Calculated properties

[GFN1-xTB (tight binding)] orthorhombic TiO2 (Pnma, orthorhombic) (remark: doubtful: it relaxed to a cell whose proportions differ from the given one's by over 8%): unit cell volume (Z = 4) = 178.1 Å³, volume per atom = 14.84 Å³
[r2SCAN+rVV10] rhombohedral B2AsP (R3m, rhombohedral): conventional cell volume (hexagonal axes) = 151.2 Å³, number of atoms in the cell = 12, volume per atom = 12.60 Å³
[PET-OMAD-S (machine-learned potential)] rock-salt CdTe (Fm-3m): volume of the unit cell = 215.3 Å³, number of formula units Z = 4
[r2SCAN+U] BeCoCl4 (I-4): unit-cell volume (Z = 2) = 284.2 Å³, volume per atom = 23.68 Å³
[DFT (r2SCAN)] tetragonal V4Ru5Ga (P4/mmm, tetragonal): unit-cell volume (Z = 1) = 134.1 Å³
[DFT (r2SCAN)] Sr3Ca3Ag4 (Amm2): unit cell volume = 636.6 Å³, number of formula units Z = 2
[SCAN] Ba2TiPbO6 (Fm-3m): unit cell volume = 571.3 Å³, number of atoms in the cell = 40, volume per atom = 14.28 Å³
[PBE+D3(BJ)] CuAu-ordered Ga2AsSb: volume of the conventional unit cell = 104.3 Å³, number of atoms in the cell = 4, volume per atom = 26.08 Å³
[DFT (r2SCAN)] cubic HfNiSi (F-43m, cubic): cell volume = 189.3 Å³, number of atoms in the cell = 12, volume per atom = 15.78 Å³
[DFT (r2SCAN)] hexagonal UNi3Al2 (P6/mmm, hexagonal): volume of the conventional unit cell (18 atoms) = 267.3 Å³
[MS1] tetragonal Sr2CaO2ClBr (I4mm, tetragonal): unit cell volume = 306.3 Å³, number of formula units Z = 2
[DFT (PBEsol)] orthorhombic Sr2MnF6 (Cmce, orthorhombic): unit cell volume = 540.4 Å³, number of atoms in the cell = 36
[DFT (r2SCAN)] orthorhombic SrCoAl4 (Pmma, orthorhombic): conventional cell volume (12 atoms) = 226.2 Å³
[SevenNet-0 (machine-learned potential)] TiVO4 (I41md): unit cell volume = 253.5 Å³, number of atoms in the cell = 24
[GFN1-xTB (tight binding)] orthorhombic GeSi9 (Imm2, orthorhombic): volume of the conventional unit cell (20 atoms) = 444.1 Å³
[PET-OMat-S (machine-learned potential)] hexagonal Fe5Ni (P-6m2, hexagonal): volume of the unit cell = 62.54 Å³, number of formula units Z = 1
[PET-OMAD-S+D3(BJ) (machine-learned potential)] tetragonal MgCd4SeS4 (I-4, tetragonal): conventional cell volume = 483.0 Å³, number of formula units Z = 2, volume per atom = 24.15 Å³
[DFT (r2SCAN)] trigonal Fe3Co4Ge2 (P-3m1, trigonal): conventional cell volume (Z = 1) = 104.2 Å³
[PBEsol+D3] monoclinic Zn4Sb3PI4 (Cm, monoclinic): cell volume = 743.0 Å³, number of formula units Z = 2
[AM05] In5P4As (R3m): unit cell volume (hexagonal axes) = 782.2 Å³, number of atoms in the cell = 30, volume per atom = 26.07 Å³
[DFT (r2SCAN)] rhombohedral Hf4N3Se2 (R-3m, rhombohedral): volume of the conventional unit cell (hexagonal axes) = 412.6 Å³, number of atoms in the cell = 27, volume per atom = 15.28 Å³
[DFT (PBEsol)] α-quartz SiO2: conventional cell volume = 116.1 Å³, number of formula units Z = 3
[r2SCAN+rVV10] tetragonal Zn4SiTe6 (P-421m, tetragonal): cell volume = 640.4 Å³, number of formula units Z = 2
[MACE-MPA-0 (machine-learned potential)] orthorhombic TaRuRhNi (Pmmm, orthorhombic): volume of the conventional unit cell = 56.35 Å³, number of formula units Z = 1
[PET-OMat-S+D3(BJ) (machine-learned potential)] orthorhombic GeAsSe (Pnna, orthorhombic): conventional cell volume = 606.5 Å³, number of formula units Z = 8, volume per atom = 25.27 Å³
[DFT (r2SCAN)] monoclinic K2FeTiSe4 (P2/c, monoclinic): unit cell volume = 386.4 Å³, number of formula units Z = 2
[MACE-MPA-0 (machine-learned potential)] hexagonal MgScAu2Si2 (P-6m2, hexagonal): unit cell volume (6 atoms) = 106.1 Å³
[vdW-DF] CaH2S2 (P-3m1): unit-cell volume = 103.9 Å³, number of atoms in the cell = 5, volume per atom = 20.78 Å³
[r2SCAN+U] thortveitite-type Mn2P2O7: cell volume V = 253.7 Å³, number of formula units Z = 2, volume per atom = 11.53 Å³
[r2SCAN+rVV10] GeBSe4 (I41/a): volume of the conventional unit cell (24 atoms) = 541.7 Å³
[r2SCAN+rVV10] rhombohedral NiSc7Br12 (R-3, rhombohedral): volume of the conventional unit cell (hexagonal axes) = 1552 Å³, number of atoms in the cell = 60, volume per atom = 25.86 Å³
[DFT (r2SCAN)] palmierite-type Sr3V2O8: volume of the conventional unit cell (hexagonal axes, Z = 3) = 548.3 Å³